Calculated properties

crystal; symmetry; method; remark; result; experiment
α-quartz-type GaAsO4; P3121; r2SCAN0; -; heat of formation -1.70 eV atom⁻¹; formation enthalpy -240.6 kcal/mol, or -1.739 eV/atom (298 K)
ZrSrO3; No. 63; GGA-PBEsol; doubtful; mh* (harmonic average over directions) 1.806 m_0; -
LaCaSi; No. 62; r²SCAN; -; "nearest-neighbour Ca–Si distance 3.02 Å; nearest-neighbour La–Si distance 3.29 Å"; -
SbICl8; No. 76; r2SCAN+rVV10; -; heat of formation -0.69 eV atom⁻¹; -
BaCuInS3; Cmcm; r²SCAN; -; mean atomic volume 22.2 Å3/atom; -
TlRuMgTh2; No. 11; r²SCAN; -; "ε2^inter(0.5 eV) 77; ε2^inter(0.75 eV) 53; ε2^inter(1 eV) 43; ε2^inter(1.25 eV) 39; ε2^inter(1.5 eV) 33; ε2^inter(2 eV) 24"; -
SnZn2F6; No. 162; r²SCAN; "has imaginary modes; without LO-TO splitting"; highest-frequency Γ mode without LO–TO splitting 436 cm-1; -
AgCuZnSiSe4; I-4; HSE06; -; computed Eg (direct) 1.890 eV; -
AgTe2Se3; No. 139; r2SCAN+rVV10; -; "bare conduction-electron plasma energy Ep 6.12 eV; unscreened plasma energy (minimum over polarisation directions) 2.57 eV; lowest plasmon frequency 6.57 eV; localized surface plasmon resonance quality factor −ε1/ε2 at 633 nm 1.6; absorptance averaged over the solar spectrum in the opaque limit 23 %"; -
Ir3Sr5O12; No. 189; r²SCAN; -; "mean net atomic charge of Sr from Bader analysis 1.61 e; mean net atomic charge of Ir from Bader analysis 1.85 e; mean net atomic charge of O from Bader analysis -1.13 e"; -
Fe2CaTlBr8; No. 1; r2SCAN+U+rVV10; -; "nearest-neighbour Fe–Br distance 2.32 Å; nearest-neighbour Ca–Br distance 2.82 Å; nearest-neighbour Tl–Br distance 3.24 Å"; -
TbRu2CP; Cmcm; r²SCAN; -; occupied P 3p band centre relative to EF -5.15 eV; -
amorphous (SiO2)0.734(Al2O3)0.203(P2O5)0.063; -; r2SCAN+rVV10; a learned potential made the glass; "minimum thermal conductivity at room temperature (Cahill-Pohl model) 1.1 W m-1 K-1; Cahill-Pohl minimum thermal conductivity at high temperature 1.3 W m-1 K-1; longitudinal elastic wave speed 6.17 km s⁻¹; transverse speed of sound 3.65 km s⁻¹"; -
Li2O2; No. 71; r²SCAN; -; heat of formation -1.48 eV atom⁻¹; Li2O2 (P63/mmc): formation enthalpy -633 kJ/mol (298 K)
Ag2SrSi2; No. 139; r²SCAN; -; "bare conduction-electron plasma energy Ep 5.35 eV; unscreened plasma energy (minimum over polarisation directions) 5.00 eV; lowest plasmon frequency 14.23 eV; absorptance averaged over the solar spectrum in the opaque limit 48 %; luminous transmittance of a 10 nm thick film 43 %; hyperbolic spectral bandwidth Δ(ħω) 0.00 eV"; -
cubic Ni(110) on a hexagonal MoTe2(0001) substrate; -; r2SCAN+rVV10; -; "shortest distance across the interface 2.38 Å; interface dipole Δ -0.03 eV"; -